HgU₂O₇ (space group No. 160) by r2SCAN+D4 → unit cell volume (hexagonal axes) 382.8 Å³, number of formula units Z 3
Nb4Mo2Si3Ge (space group Imma) by PET-OMat-S (machine-learned potential) → unit cell volume 631.7 Å³, number of formula units Z 4
Sc6GeSe5 (space group C2/m) by r2SCAN meta-GGA → cell volume 493.4 Å³, number of formula units Z 2
Mg2SnGeP4 (space group I-4) by SOGGA11 → conventional cell volume 376.4 Å³, number of formula units Z 2
Ca₃Co(CN)₃ (space group No. 176) by r2SCAN meta-GGA → unit cell volume 303.6 Å³, number of formula units Z 2
RbBiS2 (space group R-3m) by DFT (PBE) → cell volume V (hexagonal axes, 12 atoms) 353.4 Å³, volume per atom 29.45 Å³
LiCa₄TaNb₂O₁₂ (space group No. 139) by MACE-MPA-0 (machine-learned potential) → unit cell volume (40 atoms) 517.2 Å³
ZrSnTe₁₀ (space group No. 38) by r2SCAN+rVV10 → conventional cell volume (24 atoms) 836.7 Å³
MnFe₈ (space group No. 148) by r2SCAN meta-GGA → unit-cell volume (hexagonal axes) 327.0 Å³, number of atoms in the cell 27, volume per atom 12.11 Å³
MgBeZn₂Te₄ (space group No. 156) by r2SCAN meta-GGA → volume of the conventional unit cell 226.7 Å³, number of atoms in the cell 8
MnPd4 (space group I4/m) by r2SCAN meta-GGA → volume of the conventional unit cell (Z = 2) 149.0 Å³, volume per atom 14.90 Å³
AlTa₃O₃N₄ (space group No. 38) by r2SCAN meta-GGA → volume of the unit cell (Z = 2) 270.6 Å³, volume per atom 12.30 Å³